Simulation summary

Crystal; Symmetry; Theory; Remark; Result
InMg2Y8; C2/m; r2SCAN; -; unit cell volume (Z = 2) 656.0 Å³
K2(H2O2)(C2O4); C2/c; r2SCAN; -; "unit cell volume (48 atoms) 594.7 Å³; volume per atom 12.39 Å³"
AlCdGaS2SeTe; P1; rVV10; -; "unit cell volume 186.2 Å³; number of formula units Z 1"
Bi3ClO4; C2/c; rev-vdW-DF2; -; "volume of the unit cell 602.2 Å³; number of atoms in the cell 32"
Au4In7Pd; P-43m; PET-OMAD-S (machine-learned potential); -; cell volume (12 atoms) 268.6 Å³
lanthanum monosilicide (LaSi); I4_1/amd; r²SCAN+rVV10; -; "volume of the unit cell 411.7 Å³; number of formula units Z 8"
Au2CsI6Rb; I-4m2; HSEsol; -; "unit cell volume (20 atoms) 806.2 Å³; volume per atom 40.31 Å³"
MoO5Sn; C2/m; r²SCAN+rVV10; -; "unit cell volume 359.8 Å³; number of formula units Z 4; volume per atom 12.85 Å³"
Si5C3; Amm2; TM; -; volume of the conventional unit cell (16 atoms) 192.4 Å³
Al6P2AsSb3; P3m1; optB88-vdW; -; "unit cell volume (Z = 1) 308.2 Å³; volume per atom 25.68 Å³"
MnMoNb6; I4/mmm; r2SCAN; -; "conventional cell volume 272.6 Å³; number of formula units Z 2; volume per atom 17.04 Å³"
SSn3Te2; I4/mmm; rSCAN; -; "unit cell volume (12 atoms) 358.2 Å³; volume per atom 29.85 Å³"
InN6Re3; P6_322; r2SCAN; -; "cell volume V 236.0 Å³; number of formula units Z 2"
Cl6InRbSn; P312; vdW-DF-cx; -; "unit cell volume (9 atoms) 294.9 Å³; volume per atom 32.76 Å³"
HgMg3S2Se2; P3m1; LDA; -; "cell volume V 197.7 Å³; number of formula units Z 1; volume per atom 24.71 Å³"
elemental selenium (Se); C2; PET-OMat-S+D3(BJ) (machine-learned potential); -; "cell volume 151.7 Å³; number of atoms in the cell 6"
TaW5; C2/m; HSE06; -; volume of the conventional unit cell (12 atoms) 193.4 Å³
Sr2Ni2GaGe; P4mm; HSE06; -; "cell volume V 137.5 Å³; number of formula units Z 1"
B2 IrSc; Pm-3m; LAK; -; cell volume V (2 atoms) 34.19 Å³
GeSi5Sn2; P3m1; TPSS; -; volume of the unit cell (8 atoms) 194.1 Å³
BiF6Rb3; R3; SevenNet-l3i5 (machine-learned potential); -; "conventional cell volume (hexagonal axes) 691.4 Å³; number of atoms in the cell 30"
NaClF2; R-3m; r2SCAN; -; "volume of the unit cell (hexagonal axes, 12 atoms) 201.2 Å³; volume per atom 16.77 Å³"
Au2Ba2Pt; Cmcm; PBEsol; -; cell volume V (Z = 4) 566.6 Å³
H6O2SSi2; Cmcm; r²SCAN+D3(BJ); doubtful: two programs disagree under rVV10; "unit-cell volume (44 atoms) 588.1 Å³; volume per atom 13.36 Å³"
CoFe3O6; R32; r²SCAN+U; -; "unit-cell volume (hexagonal axes, 120 atoms) 1190 Å³; volume per atom 9.920 Å³"
H6MnNaPb; F-43m; MACE-MPA-0 (machine-learned potential); -; "conventional cell volume (Z = 4) 389.8 Å³; volume per atom 10.83 Å³"
cubic perovskite BaNbO3; Pm-3m; SCAN; -; "volume of the conventional unit cell 68.72 Å³; number of formula units Z 1; volume per atom 13.74 Å³"
ORa4S3; C2/m; r2SCAN; -; "cell volume V 514.3 Å³; number of formula units Z 2; volume per atom 32.14 Å³"
NiTa2O6; P42/mnm; vdW-DF3-opt2; -; "volume of the unit cell (Z = 2) 204.1 Å³; volume per atom 11.34 Å³"
CuGaO6Sn2; R3; MS-PBEl; -; unit cell volume (hexagonal axes, 30 atoms) 349.4 Å³
O10Pa4V; R-3m; r2SCAN; -; "unit cell volume (hexagonal axes) 571.0 Å³; number of atoms in the cell 45"
cadmium metastannate (CdSnO3); R3c; PET-OMat-S (machine-learned potential); -; "cell volume V (hexagonal axes) 389.2 Å³; number of formula units Z 6; volume per atom 12.97 Å³"